alpha-elemental tin [No. 227], (110) in-plane biaxial strain of +1.5% | PW91 | DOS within ~0.2 eV of E_F: 0.098 states/eV per atom | ΔE vs. the undeformed cell: 3.535 meV atom⁻¹ | half-trace of the in-plane stress tensor (compression negative): 1.039 GPa
anhydrous beryllium sulfate [No. 82], (001) in-plane biaxial strain of -2.4% | GLLB-SC | electron band mass: 0.65 m₀